{"formula": "orthorhombic Ca3TeS2", "sg": "Immm", "xc": "r2SCAN+rVV10", "electron DOS effective mass [m₀]": 0.87, "effective conduction band density of states (300 K) [cm⁻³]": 2e+19, "CB1–CB2 separation [eV]": 0.54, "hole effective mass [m₀]": 0.49, "density of states effective mass of holes [m₀]": 0.63, "hole effective density of states (Nv) at room temperature [cm⁻³]": 1.3e+19}
{"formula": "tetragonal MgFeRhO4", "sg": "P4122", "xc": "r2SCAN+U", "average vibrational frequency of the magnesium atoms [cm⁻¹]": 339, "average vibrational frequency of the iron atoms [cm⁻¹]": 264, "average vibrational frequency of the rhodium atoms [cm⁻¹]": 258, "average vibrational frequency of the oxygen atoms [cm⁻¹]": 469}
{"formula": "orthorhombic SrMg5In6", "sg": "Cmmm", "xc": "r2SCAN", "Im ε_inter at ħω = 0.5 eV": 149, "Im ε_inter at ħω = 0.75 eV": 70, "Im ε_inter at ħω = 1 eV": 49, "Im ε_inter at ħω = 1.25 eV": 37, "Im ε_inter at ħω = 1.5 eV": 24, "Im ε_inter at ħω = 2 eV": 15}
{"formula": "monoclinic Mg3Hf2TiN6", "sg": "C2/m", "case": "hole-type charge carriers", "xc": "HSE06+SOC", "absolute Seebeck coefficient S(T = 900 K) at doping level N = 1e+18 cm⁻³ [μV/K]": 718, "absolute Seebeck coefficient S(T = 900 K) at doping level N = 1e+19 cm⁻³ [μV/K]": 520, "absolute Seebeck coefficient S(T = 900 K) at doping level N = 1e+20 cm⁻³ [μV/K]": 329, "absolute Seebeck coefficient S(T = 900 K) at doping level N = 1e+21 cm⁻³ [μV/K]": 162}
{"formula": "monoclinic Sc2Zr4In3N3", "sg": "C2/c", "xc": "r2SCAN", "Fermi-level DOS projected onto Sc 3d orbitals (per eV per Sc atom)": 0.33, "Fermi-level DOS projected onto Zr 4d orbitals (per eV per Zr atom)": 0.41, "Fermi-level DOS projected onto In 5s orbitals (per eV per In atom)": 0.024, "Fermi-level DOS projected onto In 5p orbitals (per eV per In atom)": 0.13, "Fermi-level DOS projected onto N 2p orbitals (per eV per N atom)": 0.029}
{"formula": "wurtzite GaN", "sg": "P63mc", "case": "interstitial Ru", "xc": "r2SCAN with HSE06 band edges", "number of unpaired spins in charge state +3": 1, "number of unpaired spins in charge state +2": 0.00, "number of unpaired spins in charge state +1": 1}
{"formula": "trigonal BaMnRuO6", "sg": "P312", "xc": "r2SCAN", "magnon stiffness constant D [meV Å²]": 147, "exchange stiffness constant [pJ/m]": 0.46}
{"formula": "amorphous B0.9Zn0.1O1.45 on Si", "xc": "r2SCAN with hybrid band edges", "remark": "a learned potential made the glass; this method failed its lab check", "conduction-band offset ΔE_c (barrier for electrons) [eV]": 3.129, "valence-band offset ΔE_v (barrier for holes) [eV]": 5.066}
{"formula": "Co3Pt", "sg": "P4/mmm", "xc": "r2SCAN", "modulus of the Pt atomic spin moment with SO coupling [μB]": 0.33, "net spin moment with SOC [μB per formula unit]": 6.16}
{"formula": "monoclinic CaLaAuTe3", "sg": "P21/m", "xc": "r2SCAN+rVV10 shifted to the HSE06 gap", "calculated optical absorption onset relative to E_g [eV]": 0.72, "photon energy hν at the 10 per micron onset of direct absorption [eV]": 2.33, "α_dir(589 nm) [per μm]": 5.7, "limiting efficiency of a 0.5-micrometre-thick solar cell based on the direct absorption spectrum [%]": 18.5}
{"formula": "tetragonal Sn(110)/orthorhombic As2O5(101) junction", "xc": "r2SCAN+rVV10", "shortest interfacial contact distance [Å]": 2.02, "interface dipole Δ [eV]": -1.44}
{"formula": "DyNiAl", "sg": "P-62m", "xc": "r2SCAN", "CIELAB lightness": 79, "colour parameter a*": -2, "yellowness (b*)": -1, "C*_ab": 2}
{"formula": "monoclinic CoGe(001)/tetragonal SrS2(001) junction", "xc": "r2SCAN+rVV10", "shortest interfacial contact distance [Å]": 2.09, "interface dipole Δ [eV]": -1.50}
{"formula": "MgS0.4375Te0.5625/In0.0625Al0.9375Sb on GaSb(110)", "xc": "HSE06+SOC", "E_v(MgS0.4375Te0.5625) - E_v(In0.0625Al0.9375Sb) [eV]": -1.585, "calculated band gap E_g of MgS0.4375Te0.5625 [eV]": 2.817, "calculated band gap E_g of In0.0625Al0.9375Sb [eV]": 1.340}
{"formula": "tetragonal Mg3HfNi4 (110) surface", "sg": "P4/mmm", "case": "6.5 Å thick film", "xc": "HSE06", "E_vac − E_F [eV]": 4.1}
{"formula": "monoclinic RuO4", "sg": "C2/c", "case": "biaxial ε_∥ = +2%, (001) plane", "xc": "TM", "calculated smallest valence-to-conduction band gap at the same k-point [eV]": 2.826}
{"formula": "monoclinic Mg4InGaSb2N8", "sg": "Pm", "xc": "AK13", "ε_∞ (isotropic average)": 4.860, "n_avg (long-wavelength limit, mean over directions)": 2.204}
{"formula": "glassy Ge38Se54S8 (at.%)", "xc": "r2SCAN", "remark": "a learned potential made the glass", "static relative permittivity": 11.195}
{"formula": "triclinic BeZnGe2Sb3P", "sg": "P1", "case": "same cell size and shape as BeZnSi2Sb3P", "xc": "evGW0@r2SCAN", "calculated E_g [eV]": 0.7}
{"formula": "trigonal PbMn2F6", "sg": "P-31m", "case": "ferromagnetic order", "xc": "optB88-vdW+U+SOC", "maximum atom-resolved spin moment [μB]": 4.703, "highest atom-resolved orbital moment m_L in absolute value [μB]": 0.004}
{"formula": "tetragonal La4ThP5", "sg": "I4/m", "xc": "r2SCAN+rVV10", "reflectance (λ = 450 nm) [%]": 30, "reflectance (λ = 550 nm) [%]": 32, "reflectance (λ = 633 nm) [%]": 34, "reflectance (λ = 650 nm) [%]": 34}
{"formula": "tetragonal Co2RuIr", "sg": "I-4m2", "xc": "r2SCAN", "J_s [T]": 0.96, "Fermi-level spin polarization [%]": -18}
{"formula": "trigonal Cd3ZnTe4", "sg": "P3m1", "xc": "HSE06", "calculated smallest valence-to-conduction band gap at the same k-point [eV]": 1.564}
{"formula": "tetragonal double perovskite Ba2YTaO6", "xc": "r2SCAN", "lowest zone-center optical phonon frequency (negative if imaginary) [cm⁻¹]": 25.02}